We ran r²SCAN+rVV10 on 4H-plumbous iodide and found that its net magnetic moment is 0.00 μB per formula unit.

We ran DFT-r2SCAN on monoclinic O17 Ra8 Sb4 [Cm] and found that its total magnetic moment is 0.00 μB per formula unit.

When monoclinic Bi2 C4 O6 [C2/m] is calculated with rev-vdW-DF2, the magnetic moment is 0.00 μB/formula unit.

We ran HSE06+D3 on monoclinic Re(NH₃)₂O(OH)₂·2H₂O [C2] (remark: the magnetic order is undecided) and found that its total magnetic moment is 0.00 μB/formula unit.

We ran DFT-r2SCAN on hexagonal intermetallic Ca₃Ho₃MnBi₂ [P6̄2m] (remark: 4f moments left out) and found that its magnetic moment is 1.46 μB/formula unit.

We ran DFT-r2SCAN on tetragonal potassium osmium niobium oxide (K₂OsNbO₆) [P4/mmm] and found that its total spin moment per formula unit is 0.00 μB.

When rhombohedral intermetallic Ti₂TaMo₂ [R3̄m] is calculated with DFT-r2SCAN (remark: the magnetic order is undecided), the M_tot per f.u. is 0.2 Bohr magnetons.

We ran r²SCAN+rVV10 on Ba2SbI [R-3m] and found that its total magnetic moment is 0.00 μB per formula unit.

When Cs2Pt3Se5 [R-3m] is calculated with HSEsol, the net moment is 0.00 μB/formula unit.

We ran DFT-r2SCAN on tetragonal intermetallic MoCo₃ [I4/mmm] (remark: another spin order may be lower) and found that its magnetic moment is 2.27 μB per formula unit.

When YAlSi [P63/mmc] is calculated with DFT-r2SCAN, the net moment is 0.00 μB/formula unit.

We ran DFT-PBE on cubic sodium vanadium selenide (Na₃VSe₄) [I4̄3m] and found that its net magnetic moment is 0.00 μB/formula unit.